Calculated properties

* Sc2Cu3Al5 in Cmc21: DFT (PBEsol) net moment 0.00 μB/formula unit
* La3Ge3Br2 in C2/m: r2SCAN+rVV10 net magnetic moment 0.00 μB per formula unit
* CaCu5V2O12 in P2: DFT (r2SCAN) (remark: the magnetic order is undecided) magnetic moment 0.00 μB/formula unit
* BiMn2OsO8 in Cmmm: r2SCAN+U magnetic moment 0.00 μB per formula unit
* Ga3RhO6 in R3: r2SCAN+rVV10 net moment 0.00 μB/formula unit
* Zr3Ir6Fe2Co in C2/m: DFT (LDA) (remark: another spin order may be lower) net magnetisation 3.53 μB per formula unit
* L21 ScPt2In: DFT (r2SCAN) magnetic moment 0.00 μB/formula unit
* LaNbSe2Br5 in F222: r2SCAN+D4 net magnetic moment 0.00 μB/formula unit
* La2CoIrB2 in P21: DFT (r2SCAN) net magnetisation per formula unit 0.00 Bohr magnetons
* K2CuTaO4 in P4/mmm: DFT (r2SCAN) net magnetic moment 0.00 μB/formula unit
* Sr3Ga2O6 in I4/mmm: DFT (r2SCAN) net magnetisation per formula unit 0.00 Bohr magnetons
* NdTl in Pm-3m: DFT (r2SCAN) (remark: 4f moments left out) total spin moment 0.00 μB per formula unit
* Hf2Ir2BiAs in P-4m2: r2SCAN+rVV10 total spin moment 0.00 μB per formula unit
* ScTaC2 in R-3m: DFT (r2SCAN) magnetic moment 0.00 μB per formula unit
* CaZnGeO4 in Pnma: r2SCAN+U magnetic moment 0.00 μB/formula unit
* grattarolaite (Fe3PO7): DFT (r2SCAN) total spin moment 0.00 μB/formula unit
* Cd3SnP2S2 in P-4: r2SCAN+rVV10 magnetic moment 0.00 μB/formula unit
* HfOs2Ir2Ga3 in R3m: DFT (PBEsol) magnetic moment 0.00 μB per formula unit
* MnPb4 in Fmmm: WC (remark: not the ground state) net magnetic moment 0.00 μB/formula unit
* Ta4TeS7 in P3m1: r2SCAN+rVV10 magnetic moment 0.00 μB/formula unit
* CoSn-type PtTl: r2SCAN-L magnetic moment 0.00 μB/formula unit
* WVSSe3 in P3m1: DFT (PBE) (remark: another spin order may be lower) net magnetic moment 0.90 μB/formula unit
* Zn2NBr in Pnma: r2SCAN+rVV10 total magnetic moment 0.00 μB per formula unit
* Y2MoCoSi2C in Cm: DFT (r2SCAN) total spin moment 0.00 μB/formula unit